Q: What does r2SCAN meta-GGA give for triclinic Lu₄(Te₄O₁₀)(SO₄)₄ (space group No. 2)?
A: The electron mass (along c) is 0.51 m_e, the electron mass (at 3° from a) is 4.0 m_e and the electron mass (at 2° from the normal to the ac plane) is 15 m_e.

Task: estimate the HSE06 hybrid DFT result for Zn substituting for Ga at the Pd(001)/GaAs(001) interface (sheet concentration of 1.56×10¹⁴ atoms/cm²) (remark: a coarse k-mesh; an idealized interface; the same calculation in r2SCAN failed its lab check on Si and Ge).
Answer: shift of the electron barrier (doped less clean) 0.38 eV

Task: estimate the r2SCAN meta-GGA result for rhombohedral Bi₆SeO₁₂ (space group No. 148).
Answer: percent change of axes for 1 percent of volume (a) 0.45 and percent change of axes for 1 percent of volume (c) 0.09

Task: estimate the DFT (PBEsol) result for MgCd4Zn2Te7 (space group Imm2) (+2% uniaxial strain along [100]).
Answer: hole mass (harmonic mean over directions) 0.199 m_e, energy relative to the unstrained cell 1.633 meV/atom and uniaxial stress, positive in tension 0.855 GPa

Task: estimate the HSE06 with spin–orbit coupling result for conduction-band electrons in cubic MgCd₇Te₈ (space group No. 216).
Answer: highest power factor over relaxation time (300 K) 1.3 ×10¹⁰ W/(m K² s), highest power factor over relaxation time (600 K) 3.6 ×10¹⁰ W/(m K² s) and highest power factor over relaxation time (900 K) 6.4 ×10¹⁰ W/(m K² s)

Task: estimate the r2SCAN with HSE06 band edges result for substitutional zinc on the gallium site (Zn_Ga) in tetragonal MgGa₂GeN₄ (space group No. 121) (remark: further charges may be stable).
Answer: unpaired electrons (charge 0) 1 and unpaired electrons (charge -1) 0.00

Q: What does r2SCAN+SOC give for substitutional cadmium on the indium site (Cd_In) (site 3 of 5) in triclinic In₅GaP₂Sb₄ (space group No. 1) (on 1 of 10 sublattice sites) (remark: doubtful: it includes the strain energy of another functional's geometry)?
A: The substitution energy is 0.63 eV.

Task: estimate the r2SCAN+U result for trigonal NaNiRhCl₆ (space group No. 163).
Answer: energy above hull 13 meV/atom and density 3.30 g/cm³

Task: estimate the r2SCAN meta-GGA result for monoclinic CsTlGe₂F₆ (space group No. 15).
Answer: electrons per atom (filled shells, Ge 4s) 1.5, band centre from the valence band top (filled shells, Ge 4s) -4.27 eV, electrons per atom (filled shells, Ge 4p) 1.1, band centre from the valence band top (filled shells, Ge 4p) -3.42 eV, electrons per atom (filled shells, F 2p) 5.6 and band centre from the valence band top (filled shells, F 2p) -4.11 eV

Q: What does r2SCAN with HSE06 band edges give for substitutional iron on the magnesium site (Fe_Mg) in monoclinic Ba₂MgGa₂P₄ (space group No. 12)?
A: The zero phonon line (electron capture at charge +3) is 0.62 eV, the relaxation energy (electron capture at charge +3) is 0.31 eV, the mean phonon energy (electron capture at charge +3) is 32 meV, the lower bound on the Huang Rhys factor (electron capture at charge +3) is 9.5, the classical barrier to nonradiative capture (electron capture at charge +3) is 0.08 eV and the emission peak if radiative (electron capture at charge +3) is 0.32 eV.

Q: What does r2SCAN meta-GGA give for SrInF5 (space group C2/c)?
A: The elastic constant (C11) is 150 GPa, the elastic constant (C12) is 19.8 GPa, the elastic constant (C13) is 51.4 GPa, the elastic constant (C22) is 115 GPa, the elastic constant (C23) is 48.9 GPa and the elastic constant (C33) is 96.3 GPa.

Task: estimate the r2SCAN meta-GGA result for AcInO3 (space group R3c).
Answer: magnetic moment 0.00 μB per atom